Calculations on Sr3Mn2TiO9 (P-3m1) with HSE06 yield a size of the largest magnetic moment inside any manganese atomic sphere of 2.55 Bohr magnetons.
Calculations on PdRb2F5 (No. 123) with HSE06 yield a size of the largest magnetic moment inside any palladium atomic sphere of 0.56 Bohr magnetons.
With HSE06, we obtain for MnCoLi2Cl6 (No. 146) a size of the largest magnetic moment inside any manganese atomic sphere of 4.48 Bohr magnetons and a size of the largest magnetic moment inside any cobalt atomic sphere of 2.68 Bohr magnetons.
Calculations on Na2PdF5 (C2/m) with HSE06 yield a size of the largest magnetic moment inside any palladium atomic sphere of 0.56 Bohr magnetons.
With HSE06, we obtain for MnAsO4 (No. 62) a size of the largest magnetic moment inside any manganese atomic sphere of 3.29 Bohr magnetons.
Calculations on K3PaF7 (Cm) with HSE06 yield a size of the largest magnetic moment inside any protactinium atomic sphere of 0.79 Bohr magnetons.
Calculations on WTiCa2O6 (No. 14) with HSE06 yield a size of the largest magnetic moment inside any tungsten atomic sphere of 0.80 Bohr magnetons and a size of the largest magnetic moment inside any titanium atomic sphere of 0.10 Bohr magnetons.
With HSE06, we obtain for Ba3CrN3 (Cmcm) a size of the largest magnetic moment inside any chromium atomic sphere of 0.71 Bohr magnetons.
Calculations on UK2CsF8 (No. 139) with HSE06 yield a size of the largest magnetic moment inside any uranium atomic sphere of 0.88 Bohr magnetons.
Calculations on Mn(SO4)2·2H2O (No. 2) with HSE06 yield a size of the largest magnetic moment inside any manganese atomic sphere of 2.62 Bohr magnetons.
With HSE06, we obtain for TiO (No. 1) a size of the largest magnetic moment inside any titanium atomic sphere of 1.02 Bohr magnetons.
With HSE06, we obtain for MoVCrO7 (No. 2) a size of the largest magnetic moment inside any chromium atomic sphere of 2.38 Bohr magnetons.
With HSE06, we obtain for CrCaP4O12 (No. 15) a size of the largest magnetic moment inside any chromium atomic sphere of 3.15 Bohr magnetons.
With HSE06, we obtain for Mn15O20Br6 (No. 225) a size of the largest magnetic moment inside any manganese atomic sphere of 4.37 Bohr magnetons and a size of the largest magnetic moment inside any bromine atomic sphere of 0.17 Bohr magnetons.